We ran r2SCAN on a neutral zirconium-site vacancy (VZr) in monoclinic ZrO<sub>2</sub> in P2<sub>1</sub>/c, No. 14 (Zr-rich) and found that its defect formation energy is 15.08 eV.
When CuTaO3 in C2/m is calculated with r2SCAN, the mean energy of the longitudinal polar phonons is 71 meV.
When MgF<sub>2</sub>(100) grown on rhombohedral Al<sub>2</sub>O<sub>3</sub>(01-12) is calculated with r²SCAN+rVV10, the ideal work of separation is 1.68 J/m², the closest atomic contact across the interface is 1.75 Å and the interface dipole Δ is 1.01 eV.
When LaLu<sub>3</sub>Se<sub>4</sub>F<sub>4</sub> in Imm2, No. 44 (on the lattice of LaLu3S4F4) is calculated with PBEsol, the ε<sub>s</sub> is 17.2.
We ran r2SCAN on Hf4GaAsN2 in P-6m2 and found that its formation energy per atom is -1.28 eV atom⁻¹.
When a (101)-oriented K<sub>2</sub>AlF<sub>5</sub> surface in P4/mmm, No. 123 (terminated by half a layer of KF, with 2 F beneath, from the bulk band edges) is calculated with r2SCAN, the valence band maximum below the vacuum level is 7.82 eV.
We ran r²SCAN+rVV10 on FeNi<sub>3</sub>(100) grown on tetragonal MoO<sub>2</sub>(001) and found that its ideal work of separation is 2.87 J/m², its closest atomic contact across the interface is 1.89 Å and its work function of FeNi<sub>3</sub> minus that of MoO<sub>2</sub> is 0.60 eV.
We ran r2SCAN on CsRbCaCl<sub>4</sub> in I4mm, No. 107 (-1.2% biaxial strain in the (001) plane) (remark: without LO-TO splitting) and found that its highest phonon wavenumber at q = 0 (without LO–TO splitting) is 315 cm⁻¹.